When BaSr3 in P4/mmm is calculated with r2SCAN meta-GGA, the EFG asymmetry parameter η at the Ba site is 0.00.

When cubic Ba2AlNbO6 in Fm-3m is calculated with QSGW, the calculated minimum vertical band gap is 5.673 eV.

We ran r2SCAN+rVV10 on orthorhombic Y2PtSb in Amm2 and found that its interband part of Im ε(ω) at a photon energy of 0.5 eV is 13, its interband part of Im ε(ω) at a photon energy of 0.75 eV is 16, its interband part of Im ε(ω) at a photon energy of 1 eV is 12, its interband part of Im ε(ω) at a photon energy of 1.25 eV is 13, its interband part of Im ε(ω) at a photon energy of 1.5 eV is 12 and its interband part of Im ε(ω) at a photon energy of 2 eV is 16.

We ran r2SCAN meta-GGA on Hf6Cu7Zn16 in Fm-3m and found that its mean Bader charge on hafnium atoms is 1.29 e, its mean Bader charge on copper atoms is -0.52 e and its mean Bader charge on zinc atoms is -0.26 e.

Experiment gives Al2O3 (corundum, R-3c) a density of 3.98 g/cm³. Experiment gives Al2O3 (phase not stated) a cohesive energy of 730 kcal/mol. We ran r2SCAN meta-GGA on post-perovskite Al2O3 and found that its energy above the hull (EAH) is 294 meV/atom, its cohesive energy per atom is 6.16 eV/atom and its mass density is 4.14 g cm⁻³.

When monoclinic Mg2HgSe3 in Cc is calculated with r2SCAN+rVV10, the V/N is 27 Å3/atom.

We ran HSE06 + SOC on holes in the valence band of tetragonal ZnSnAs2 in P-4m2 and found that its thermopower at 900 K for a doping level of 1e+18 cm⁻³ is -37 μV K⁻¹, its thermopower at 900 K for a doping level of 1e+19 cm⁻³ is 371 μV K⁻¹, its thermopower at 900 K for a doping level of 1e+20 cm⁻³ is 230 μV K⁻¹ and its thermopower at 900 K for a doping level of 1e+21 cm⁻³ is 98 μV K⁻¹.

When the neutral Si vacancy (VSi) (site 2 of 2) in tetragonal NpSi3 in P4/mmm (32-atom supercell, Si-rich conditions) is calculated with MACE-MPA-0 (machine-learned potential), the E_form is 1.1 eV.